Task: estimate the AMSET without the carriers' screening of phonons (r²SCAN's bands fitted to HSE06's, with spin-orbit coupling) result for Bi2MgTe4 (R-3m).
Answer: AMSET-calculated hole mobility μh at 600 K 22 cm²/Vs, maximum p-type power factor at 600 K from AMSET 5.7 μW/(cm K²), AMSET thermopower at 600 K for 10¹⁹ cm⁻³ hole doping 216 μV K⁻¹, p-type zT_max at 600 K for an assumed κ_lat 0.29, hole drift mobility along the second-best axis at T = 600 K from AMSET 31 cm²/Vs and 1/τ_POP (holes, pure crystal, 600 K) 148.4 per ps

Task: estimate the AMSET without the carriers' screening of phonons (r²SCAN's bands fitted to HSE06's, with spin-orbit coupling) result for Cu2HgO2 (P4_12_12) (temperature: 600, bands: hse06, carriers: holes, doping: 19).
Answer: AMSET-calculated hole mobility μh at 600 K 2 cm²/Vs, hole drift mobility along the second-best axis at T = 600 K from AMSET 1 cm²/Vs, ratio of POP to total scattering rate for holes in the pristine crystal at T = 600 K 90 %, 1/τ_POP (holes, pure crystal, 600 K) 232.8 per ps, μp from AMSET at 600 K and 10¹⁹ holes/cm³ 2 cm²/Vs and electrical conductivity σ computed with AMSET for 10¹⁹ cm⁻³ hole doping at 600 K 3 S/cm

Q: What does AMSET without the carriers' screening of phonons (r²SCAN's bands fitted to HSE06's, with spin-orbit coupling) give for CdI2-type HfS2?
A: The AMSET-calculated hole mobility μh at 600 K is 9 cm²/Vs, the maximum p-type power factor at 600 K from AMSET is 6.0 μW/(cm K²), the AMSET thermopower at 600 K for 10¹⁹ cm⁻³ hole doping is 389 μV K⁻¹, the p-type zT_max at 600 K for an assumed κ_lat is 0.27, the hole drift mobility along the second-best axis at T = 600 K from AMSET is 3 cm²/Vs and the 1/τ_POP (holes, pure crystal, 600 K) is 266.2 per ps.

Task: estimate the AMSET without the carriers' screening of phonons (r²SCAN's bands fitted to HSE06's, with spin-orbit coupling) result for CdZnSb2 (Pca2_1) (temperature: 600, bands: hse06, carriers: holes, doping: 19).
Answer: AMSET-calculated hole mobility μh at 600 K 121 cm²/Vs, hole drift mobility along the second-best axis at T = 600 K from AMSET 72 cm²/Vs, ratio of POP to total scattering rate for holes in the pristine crystal at T = 600 K 96 %, 1/τ_POP (holes, pure crystal, 600 K) 46.8 per ps, μp from AMSET at 600 K and 10¹⁹ holes/cm³ 109 cm²/Vs and electrical conductivity σ computed with AMSET for 10¹⁹ cm⁻³ hole doping at 600 K 176 S/cm